Calculated properties

Crystal; Symmetry; Method; Result
TiPtAl; No. 194; r2SCAN; "electric field gradient Vzz at Ti -4.04 ×10²¹ V/m²; electric field gradient asymmetry η at the titanium nucleus 0.00; Ti quadrupolar coupling constant CQ (absolute value) 24.1 MHz; highest-frequency Ti NQR line 5.17 MHz; electric field gradient Vzz at Al 3.06 ×10²¹ V/m²; electric field gradient asymmetry η at the aluminum nucleus 0.00"
SrY₂S₄; No. 62; G0W0@r2SCAN (with r2SCAN's spin-orbit coupling added); "computed minimum direct band gap (G0W0+SOC) 3.33 eV; smallest vertical gap minus band gap by single-shot GW including spin-orbit effects 0.00 eV"